## Cs2 I6 La1 Li1 in P-3m1
r2SCAN+rVV10 results
V/N: 44 Å^3/atom

## Ni5 O8 in R-3m, at 600 K
r2SCAN+U results
upper cut-off frequency enclosing 50% of the integrated spectral thermal conductivity κ(ω) for 100 nm grains: 130 cm^-1
upper cut-off frequency enclosing 90% of the integrated spectral thermal conductivity κ(ω) for 100 nm grains: 361 cm^-1